Calculated properties

DFT-r2SCAN gives Zr3Ir2PdAl3 [P-62m] a hull distance of 10 meV per atom, a cohesive energy of 6.09 eV/atom, a DOS at the Fermi level of 0.41 per eV per atom, a bare electronic specific heat coefficient γ of 8.82 mJ/(mol K²), a ρ of 8.96 g/cm^3 and a heat of formation with spin-orbit effects included of -0.957 eV/atom. PBEsol+DMFT gives cubic NbW [Pm3̄m, cubic] an electronic heat capacity coefficient of 2.576 mJ/(mol K²). r2SCAN, harmonic predicts that tetragonal Ni₃BeZn₂ [P4/mmm, tetragonal] has a ratio of the frequencies just above and just below the lowest phonon gap in r2SCAN (1 for a gapless spectrum) of 1.68, a phonon zero-point energy computed with the r2SCAN functional of 44.0 meV per atom and a r2SCAN vibrational entropy at 298 K of 156.0 J/(mol K). DFT-r2SCAN predicts that monoclinic Sc₃Zr₂Ni₂ [C2/m, monoclinic] has a hull distance of 50 meV per atom, a cohesive energy of 4.94 eV/atom, a DOS at the Fermi level of 0.85 per eV per atom, a bare electronic specific heat coefficient γ of 14.00 mJ/(mol K²) and a ρ of 5.25 g/cm^3. r2SCAN+rVV10 gives Zr₁₄.₈Ti₉La₈.₃Sr₄O₆₄ glass (remark: a learned potential made the glass) a vibrational entropy at 300 K of 2.50 k_B per atom and a ZPE of 64.4 meV per atom. DFT-r2SCAN predicts that hexagonal Zr₃NiRh₂Ga₃ [P6̄2m, hexagonal] has a hull distance of 0.0 meV per atom, a cohesive energy of 5.40 eV/atom, a DOS at the Fermi level of 0.49 per eV per atom, a bare electronic specific heat coefficient γ of 10.44 mJ/(mol K²) and a ρ of 8.37 g/cm^3. DFT-r2SCAN predicts that tetragonal Nb₂Ir₂In [P4/mbm, tetragonal] has a hull distance of 11 meV per atom, a cohesive energy of 6.38 eV/atom, a DOS at the Fermi level of 0.51 per eV per atom, a bare electronic specific heat coefficient γ of 5.95 mJ/(mol K²), a ρ of 13.02 g/cm^3 and a heat of formation with spin-orbit effects included of -0.475 eV/atom. r2SCAN+rVV10 gives orthorhombic ScInS₃ [Cmc2₁, orthorhombic] a phonon entropy S_ph(50 K) of 17.5 J/(mol K), a phonon entropy S_ph(100 K) of 49.0 J/(mol K), a phonon entropy S_ph(200 K) of 107.5 J/(mol K), a phonon entropy S_ph(298 K) of 150.5 J/(mol K), a phonon entropy S_ph(600 K) of 233.0 J/(mol K) and a phonon entropy S_ph(1000 K) of 296.0 J/(mol K). r2SCAN+rVV10 gives C2H3N [Cmc21] a Cv (T = 50 K) of 18.0 J/(mol K), a Cv (T = 100 K) of 36.6 J/(mol K), a Cv (T = 200 K) of 54.6 J/(mol K), a Cv (T = 298 K) of 65.4 J/(mol K), a Cv (T = 600 K) of 92.4 J/(mol K) and a Cv (T = 1000 K) of 114.0 J/(mol K). PBEsol+DMFT predicts that Co3Ni [P-6m2] has an electronic heat capacity coefficient of 54.92 mJ/(mol K²). PBEsol+DMFT gives hexagonal ordered W₀.₇₅Mo₀.₂₅C [P6̄m2, hexagonal] an electronic heat capacity coefficient of 0.744 mJ/(mol K²). DFT-r2SCAN gives orthorhombic Y₃Mg₂Rh₃Zn [Amm2, orthorhombic] a hull distance of 8 meV per atom, a cohesive energy of 4.42 eV/atom, a DOS at the Fermi level of 0.49 per eV per atom, a bare electronic specific heat coefficient γ of 10.44 mJ/(mol K²) and a ρ of 6.38 g/cm^3.